Calculated properties

At the r²SCAN with hybrid band edges level, GaN with an a-Ti0.7Y0.3O1.85 overlayer (remark: a learned potential made the glass; this method failed a lab check: barrier for electrons) shows an Ec(Ti0.7Y0.3O1.85) - Ec(GaN) of 0.852 eV. At the r²SCAN level, MgNi4Si2 in I4/mcm shows an optical dielectric constant (real part, 633 nm) of -5.9 and an ε2 at 633 nm of 14. At the r²SCAN level, Zn2SiSe4 in No. 121 shows a density of 4.70 g/cm³, an energy relative to competing phases of 10 meV/atom and an E_coh of 3.23 eV per atom. At the r²SCAN+U shifted to the HSE06 gap level, CuFeF5 in No. 2 shows a zero-frequency electronic refractive index of 1.54, an electronic dielectric constant of 2.38, a n(589 nm) of 1.56, a Δn(λ → ∞) of 0.106, a birefringence value (Δn) at λ = 589 nm of 0.117 and an Abbe's number of 43. At the HSE06 with spin–orbit coupling level, electrons in Ca6AlN5 in No. 193 shows a thermoelectric power at 300 K and a carrier density of 1e+18 cm⁻³ of -370 μV/K, a thermoelectric power at 300 K and a carrier density of 1e+19 cm⁻³ of -183 μV/K and a thermoelectric power at 300 K and a carrier density of 1e+20 cm⁻³ of -55 μV/K. According to r²SCAN, K2Nb3O5Cl7 in No. 15 has a density-of-states mass of conduction electrons of 6.8 m_e, an effective density of states in the conduction band at 300 K of 4.5e+20 cm⁻³, an E_CB2 − E_CB1 of 0.00 eV, an effective mass (holes) of 4.5 m_e, a hole DOS mass mdh of 4.9 m_e and an effective density of states for holes at T = 300 K of 2.7e+20 cm⁻³. According to LDA, HfZrTiMnAl3 in No. 156 has an electronic DOS in a window of about ±0.4 eV centered on the Fermi energy of 0.826 states/eV per atom, an electron spin polarization in an energy window around EF of 11.00 % and a maximum site-projected spin moment of 2.039 μ_B. According to r²SCAN with HSE06 band edges, Si vacancy in Ag2ZnSiSe4 in I-4 (in the growth that favours it most) (remark: further charges may be stable) has a charge-state +2 formation energy (EF at the VB maximum) of 0.98 eV, a charge-state +1 formation energy (EF at the VB maximum) of 1.54 eV, a charge-state 0 formation energy (EF at the VB maximum) of 2.18 eV, a charge-state -1 formation energy (EF at the VB maximum) of 3.39 eV, a charge-state -2 formation energy (EF at the VB maximum) of 4.73 eV and a charge-state -3 formation energy (EF at the VB maximum) of 6.41 eV. According to rVV10, Ti2NbMo5 in No. 139 has an electronic DOS in a window of about ±0.4 eV centered on the Fermi energy of 1.018 states/eV per atom. At the r²SCAN level, Sc2Rh12P7 in No. 174 shows an unscreened Drude plasma energy of 2.23 eV, a minimum principal-axis bare plasma energy ħω_p,min of 1.85 eV, a lowest plasmon energy ħω_pl of 21.40 eV, a solar absorptance αs (opaque) of 48 %, a VLT (10 nm film) of 22 % and a width of the hyperbolic region of 0.00 eV. According to r²SCAN+rVV10, Sn4OS3 in No. 31 has a S 3p orbital occupancy per atom of 4.6 and a normalized first moment of the occupied S 3p projected density of states about the VBM of -3.34 eV. According to r²SCAN with HSE06 band edges, a F-for-O substitution (F_O) in Ca2PtSnO6 in No. 14 (site multiplicity 4, Wyckoff letter e, coordinates 0.14 0.2 0.45) (remark: further charges may be stable) has a ZPL for capture of a valence-band hole (initial charge state 0) of 1.94 eV, a structural relaxation energy after a defect of charge 0 captures a hole of 0.88 eV, a mean phonon energy Eph for capture of a hole by the 0 charge state of 56 meV, a lower limit of the Huang-Rhys parameter for hole capture at q = 0 of 15.5, a classical barrier height Eb for nonradiative h⁺ capture at q = 0 of 0.33 eV and a PL peak position for radiative hole capture by the 0 charge state of 1.07 eV. At the r²SCAN level, La4Al6O15 in C2/c shows a bulk-to-shear modulus ratio of 2.66, a longitudinal wave velocity of 5.26 km s⁻¹, a speed of sound (transverse waves) of 2.63 km s⁻¹, an average sound velocity of 2.95 km s⁻¹, a ΘD of 369 K and an amorphous limit of the lattice thermal conductivity of 1.0 W/m-K. At the r²SCAN+rVV10 level, ML GeSe/Pt(111) (remark: the sheet didn't stay whole) shows an unrelaxed W_sep of 2.49 J/m², a contact work function of 5.85 eV and a vacuum level (VL) shift due to the added sheet of -1.26 eV. At the vdW-DF3-opt2 level, delta-WC (under +4.5% shear between [0001] and [11-20]) shows an electronic DOS in a window of about ±0.2 eV centered on the Fermi energy of 0.155 states/eV per atom, an avg. Fermi velocity vF of 5.266 10⁵ m/s, an E_strained − E_unstrained of 20.37 meV/atom and a shear stress σs of 13.80 GPa. According to r²SCAN+rVV10, CaMgHgCl6 in P-31c has a distance to the convex hull of 29 meV/atom, an E_coh of 3.34 eV per atom, a density of 3.59 g/cm³ and an energy of formation including the spin-orbit interaction of -1.927 eV per atom. At the r²SCAN+U level, Sr2NiPuO6 in No. 14 shows a volume per atom of 13 Å^3/atom. At the PET-OMat-S (machine-learned potential) level, Zn4STe3 in No. 160 shows a heat of formation of -0.5 eV per atom. At the r²SCAN level, SrPtAu2In in Imm2 shows a lightness in the CIE L*a*b* color space of 79, a CIELAB a* of 2, a colour coordinate b* of 2 and a chroma C* of 3. At the r²SCAN level, BiPdSnO6 in No. 163 shows a wavelength at the reflectance minimum of 480 nm and a reflectivity at the dip of 19 %. According to HSE06 with spin–orbit coupling, In0.0625Al0.9375As0.4375P0.5625/GaAs on GaAs(001) has an Ec(GaAs) - Ec(In0.0625Al0.9375As0.4375P0.5625) of 0.101 eV, an Ev(In0.0625Al0.9375As0.4375P0.5625) - Ev(GaAs) of -0.728 eV, a calculated band gap of In0.0625Al0.9375As0.4375P0.5625 of 1.932 eV and a calculated band gap of GaAs of 1.304 eV. At the r²SCAN+rVV10 shifted to the HSE06 gap level, Li6CaI8 in No. 225 shows a direct-transition absorption onset at α = 10 × 10⁴ cm⁻¹ of 5.57 eV, an α_dir(589 nm) of 0.00 per μm and a photovoltaic efficiency limit of a 0.5 μm film from direct optical transitions of 0.0 %. According to r²SCAN, the (102) surface of Au2AgAl in No. 123 (Au-terminated, with AgAl beneath) has a perpendicular relaxation of the outermost gold atoms away from the slab's central plane of 0.01 Å. According to r²SCAN, MgCdSe2 in No. 115 (biaxially strained by +1.5% in the (100) plane) has a min. optical phonon freq. at Γ (imag. as negative) of 41.14 cm^-1, a one-third of the trace of the high-frequency dielectric tensor of 5.218 and a static refractive index n(0) averaged over directions of 2.284.